ZnSrO2 (Pnma), partner: Pt(111); r2SCAN+rVV10; work of adhesion to Pt(111) (r2SCAN+rVV10) 1.29 J/m^2